First-principles data

DFT (r2SCAN) run on SrPt(BO₃)₂ [R-3], 300 K finished: lattice thermal conductivity = 10 W/(m K), isotopically pure lattice thermal conductivity = 10 W/(m K), lattice thermal conductivity in 100 nm grains = 6.2 W/(m K), lattice thermal diffusivity = 4.5 mm²/s, isochoric heat capacity = 2.26 MJ/(m³ K), heat capacity weighted anharmonic linewidth percent of frequency = 1.1
r2SCAN+rVV10 run on amorphous Si₀.₃₆C₀.₆₄:H (11 at.% H, ρ = 2.362 g/cm³) (remark: a learned potential made the glass; this method failed its lab check; its conductivities tend to be low) finished: Allen-Feldman thermal conductivity at 300 K = 0.998 W/(m K), thermal diffusivity at 300 K = 0.532 mm²/s
DFT (r2SCAN) run on Ag₃NbS₄ [Pmn2₁] finished: shear modulus = 9 GPa, Young's modulus = 27 GPa
r2SCAN with hybrid band edges run on a-Ga₀.₆Nb₀.₄O₁.₉/GaN (remark: a learned potential made the glass; this method failed a lab check: barrier for electrons) finished: electron barrier = 1.182 eV
DFT (r2SCAN) run on Au₅In₃ [Cmmm] finished: states at the Fermi level = 0.35 per eV per atom
hybrid DFT (HSE06) run on Ba3TiNb4O15 [P4bm] finished: theoretical least direct gap = 4.21 eV, theoretical band gap with spin-orbit coupling = 3.83 eV
r2SCAN+rVV10 run on In(001) (I4/mmm)/Ru₅Si₃(010) (Pbam) finished: work of separation = 2.34 J/m², shortest distance across = 2.58 Å, contact potential = -0.682 eV
hybrid DFT (HSE06) run on Dy₂Te₄O₁₁ [C2/c] finished: density = 6.74 g/cm³, energy above competing phases = -3 meV/atom
DFT (r2SCAN) run on Rb2AuAs [Cmcm] finished: volume = 32.9 Å³ per atom
DFT (r2SCAN) run on W₃RuIr₂ [P4/mmm] finished: states at Fermi level with spin-orbit coupling = 0.60 per eV per atom, cohesive energy with spin-orbit coupling = 7.10 eV/atom
DFT (r2SCAN) run on Li3Bi3Si2O10 [Pc], (110) surface finished: surface energy = 0.68 J/m²
DFT (PBEsol) run on SrNiSi₃(100) surface [I4mm], 6.2 Å thick film finished: surface energy = 1.14 J/m²
DFT (r2SCAN) run on La₂Ni₂SbP [P-6m2] finished: interband ε2 (0.5 eV) = 19, interband ε2 (0.75 eV) = 19, interband ε2 (1 eV) = 23, interband ε2 (1.25 eV) = 17, interband ε2 (1.5 eV) = 14, interband ε2 (2 eV) = 17
HISS run on ZrGaSe(100) surface [P4/nmm], 9.1 Å thick film finished: theoretical band gap = 0.00 eV
DFT (r2SCAN) run on TaRhPd [Cmcm] finished: elastic constant (C11) = 250 GPa, elastic constant (C12) = 233 GPa, elastic constant (C13) = 226 GPa, elastic constant (C22) = 357 GPa, elastic constant (C23) = 146 GPa, elastic constant (C33) = 361 GPa
DFT (r2SCAN) run on Ni₂RhB [Cmcm] finished: shear modulus = 81.6 GPa, Young's modulus = 221 GPa, Poisson ratio = 0.35, density = 9.54 g/cm³, hydrostatic bulk modulus = 252 GPa, universal anisotropy index = 0.86
DFT (r2SCAN) run on NiCd [Fd-3m] finished: states at the Fermi level per eV per atom of its element (Ni 3d) = 0.80, states at the Fermi level per eV per atom of its element (Cd 4d) = 0.007
DFT (r2SCAN) run on In₂SnMoO₈ [Cmmm] finished: electrons per atom (filled shells, Sn 5p) = 0.8, band centre from the valence band top (filled shells, Sn 5p) = -3.93 eV, electrons per atom (filled shells, Mo 4d) = 3.2, band centre from the valence band top (filled shells, Mo 4d) = -4.41 eV, electrons per atom (filled shells, O 2p) = 4.9, band centre from the valence band top (filled shells, O 2p) = -2.38 eV
DFT-LDA run on Li2HPS4 [P1], -3% uniaxial strain along [100] finished: theoretical smallest direct gap = 2.568 eV
r2SCAN+U+rVV10 run on VClF₂ [C2/m] finished: shear modulus = 21 GPa, Young's modulus = 54 GPa
HSE06 + spin-orbit coupling run on Ta₂Mo₂O₁₁ [R-3m], mobile electrons finished: highest power factor over relaxation time (300 K) = 3.9 ×10¹⁰ W/(m K² s), highest power factor over relaxation time (600 K) = 13 ×10¹⁰ W/(m K² s), highest power factor over relaxation time (900 K) = 25 ×10¹⁰ W/(m K² s)
r2SCAN+U run on MnAs₄O₇ [P1] finished: density = 3.99 g/cm³, energy above competing phases = 3 meV/atom
DFT (r2SCAN) run on LiBa4CuO4(CO3)2 [I-42m] finished: nearest neighbours (C–O) = 1.28 Å, nearest neighbours (Cu–O) = 1.85 Å, nearest neighbours (Li–O) = 2.15 Å, nearest neighbours (Ba–O) = 2.71 Å
DFT (r2SCAN) run on CaZr(AsO₄)₂(112) surface [I-4m2], top layer 2 O, then O finished: surface energy = 1.40 J/m²